Calculated properties

hexagonal Cr3Fe3GeAs2 (space group No. 189) was studied in r2SCAN meta-GGA, where its K0 equals 89 GPa. Within r2SCAN meta-GGA, GdLuO3 (space group Ibca) is found to have a K0 of 151 GPa. monoclinic MgFeSi2O6 (space group No. 15) was studied in r²SCAN+U, where its K0 equals 122 GPa. Within DFT (PBEsol), trigonal SrPbCu2As2 (space group No. 164) is found to have a K0 of 69 GPa.